Computed values

HSE06 run on rhombohedral LiBa5Nb4O15 (R-3m), neutral vacant O site (VO) (site 1 of 3), 25-atom cell, μi = μi(pure element) (remark: doubtful: it includes the strain energy of another functional's geometry) finished: defect formation enthalpy ΔHf = 6.54 eV
r2SCAN run on orthorhombic Sr3PtAu2 (Cmmm) finished: R(450 nm) = 44 %, R(550 nm) = 44 %, R(633 nm) = 43 %, R(650 nm) = 42 %
r2SCAN+U run on monoclinic V3O7 (C2/c), temperature: 600 K finished: κph = 2.5 W/m·K, kL (no isotope scattering) = 2.5 W/m·K, lattice thermal conductivity at a grain size of 100 nm = 2.2 W/m·K, thermal diffusivity of the lattice = 0.81 mm²/s, constant-volume heat capacity = 3.04 MJ/(m³ K), Cv-weighted anharmonic phonon linewidth as % of frequency = 6.0
r2SCAN+rVV10 with HSE06 band edges run on SrBi2Ta2O9(100) [Cmc2_1]/Sb2S3(100) [Pnma] heterointerface finished: valence-band edge of the film above that of the substrate = -1.66 eV, conduction-band edge of the film above that of the substrate = 0.29 eV
DD-r2SCANH with spin-orbit coupling run on triclinic Sc4Sn3O12 (P-1) finished: calculated electronic band gap = 5.83 eV
PBEsol run on trigonal Zr3NbAl2C2 (P3m1) finished: heat of formation = -0.68 eV atom⁻¹
HSE06 run on Pb2ZnTeO6 (C2/m) finished: calculated electronic band gap = 2.83 eV
r2SCAN run on TiFeRhSn (F-43m) finished: density of states at the Fermi level with spin-orbit coupling = 0.34 per eV per atom